{"formula": "(011̄1) trigonal Ta₆Mg₃O₁₁ surface", "sg": "P3̄m1", "case": "outermost layer a half layer of Mg, subsurface Ta₄O₅, from the bulk band edges", "xc": "r2SCAN", "valence band maximum below the vacuum level [eV]": 4.03}
{"formula": "(311) cubic ScBiBa₂O₆ surface", "sg": "Fm3̄m", "case": "outermost layer a half layer of Bi, subsurface BaO₃, from the bulk band edges", "xc": "HSE06", "valence band maximum below the vacuum level [eV]": 5.95}
{"formula": "(001) monoclinic KH₂PO₂ surface", "sg": "C2/c", "case": "outermost layer H, subsurface O, from the bulk band edges", "xc": "HSE06", "valence band maximum below the vacuum level [eV]": 6.92}
{"formula": "(110) cubic AuK₃O surface", "sg": "Pm3̄m", "case": "outermost layer a half layer of K, subsurface KAuO, from the bulk band edges", "xc": "r2SCAN+rVV10", "remark": "The ionisation energy lies outside the usual range, so it may be wrong", "valence band maximum below the vacuum level [eV]": 1.77}
{"formula": "(110) monoclinic Nb₂SnBaO₈ surface", "sg": "C2/m", "case": "10.0-Å-thick slab", "xc": "r2SCAN", "valence band maximum below the vacuum level [eV]": 6.80}
{"formula": "(0001) rhombohedral TbLiSe₂ surface", "sg": "R3̄m", "xc": "r2SCAN", "remark": "4f levels left out", "valence band maximum below the vacuum level [eV]": 4.74}
{"formula": "(100) monoclinic YSeO₃F surface", "sg": "P2₁/m", "case": "outermost layer F, subsurface Se, from the bulk band edges", "xc": "r2SCAN", "valence band maximum below the vacuum level [eV]": 7.47}
{"formula": "Hg3BeS4", "sg": "I-42m", "case": "(110) surface, ending in HgBeS2 over S, from the bulk band edges", "xc": "HSE06", "valence band maximum below the vacuum level [eV]": 6.28}